First-principles data

hybrid DFT (HSE06) run on MgZnAl (Imma) finished: volume of the conventional unit cell (12 atoms) = 214.3 Å³
DFT (r2SCAN) run on RuNi (P4/mmm) finished: volume of the conventional unit cell = 24.16 Å³, number of formula units Z = 1
r2SCAN+U run on NaPuWMoO₈ (I4̄) finished: volume of the conventional unit cell (24 atoms) = 319.4 Å³
DFT (r2SCAN) run on half-Heusler TiNiGe (F4̄3m) finished: volume of the conventional unit cell (12 atoms) = 177.4 Å³
DFT (r2SCAN) run on Ti2NbRh3 (P4/mmm) finished: volume of the conventional unit cell (6 atoms) = 90.24 Å³
hybrid DFT (HSE06) run on Ru2PtNi (Cmmm) finished: volume of the conventional unit cell (8 atoms) = 105.1 Å³
DFT-PBE run on ZnI3Br (Fddd) finished: volume of the conventional unit cell = 10140 Å³, number of formula units Z = 16, volume per atom = 126.8 Å³
r2SCAN+D3(BJ) run on C₁₃H₁₀P₄O₅ (C2) finished: volume of the conventional unit cell (64 atoms) = 758.3 Å³, volume per atom = 11.85 Å³
r2SCAN+rVV10 run on Ca₃AgP (Pnma) finished: volume of the conventional unit cell (20 atoms) = 547.6 Å³
PET-OMAD-S+D3(BJ) (machine-learned potential) run on Mg₂Cd₂SeTe₃ (C2) finished: volume of the conventional unit cell = 492.8 Å³, number of formula units Z = 2
DFT (r2SCAN) run on CoAlF6 (R-3) finished: volume of the conventional unit cell (hexagonal axes, 24 atoms) = 270.4 Å³
DFT (r2SCAN) run on Li2CuVSe2S2 (Pmn21) finished: volume of the conventional unit cell = 335.5 Å³, number of formula units Z = 2
DFT (r2SCAN) run on Na₆WN₄ (P4₂/nmc) finished: volume of the conventional unit cell (22 atoms) = 315.9 Å³
HSE06+D3 run on NaBiGeTe3 (P3m1) finished: volume of the conventional unit cell = 172.0 Å³, number of atoms in the cell = 6
DFT (r2SCAN) run on K2AgF5 (P4/mmm) finished: volume of the conventional unit cell = 146.1 Å³, number of atoms in the cell = 8, volume per atom = 18.26 Å³
DFT-PBEsol run on ordered Zr₂Se₀.₂₅S₀.₇₅ (Imm2) finished: volume of the conventional unit cell (24 atoms) = 482.1 Å³
MACE-MPA-0+D3(BJ) (machine-learned potential) run on LaS₂ (C2/m) finished: volume of the conventional unit cell (12 atoms) = 299.3 Å³, volume per atom = 24.94 Å³
DFT (r2SCAN) run on Fe₃AlSi₂ (P4/mmm) finished: volume of the conventional unit cell (Z = 1) = 63.24 Å³
DFT (r2SCAN) run on Sr₂Pd₅Ga₅ (Pmmm) finished: volume of the conventional unit cell (Z = 1) = 223.8 Å³
DFT-PBEsol run on Ag₃BiO₄ (Fmm2) finished: volume of the conventional unit cell = 536.5 Å³, number of formula units Z = 4, volume per atom = 16.77 Å³
LAK run on Y₂TiIr₃ (P4/mmm) finished: volume of the conventional unit cell = 112.6 Å³, number of atoms in the cell = 6
hybrid DFT (HSE06) run on Mg3Y2Co2 (P2/m) finished: volume of the conventional unit cell (7 atoms) = 149.5 Å³, volume per atom = 21.36 Å³
DFT-PBE run on LaCo₂As₂ (P4/nmm) finished: volume of the conventional unit cell = 168.6 Å³, number of atoms in the cell = 10
rVV10 run on CBr₃F₃Si (C2/m) finished: volume of the conventional unit cell (Z = 4) = 730.3 Å³, volume per atom = 22.82 Å³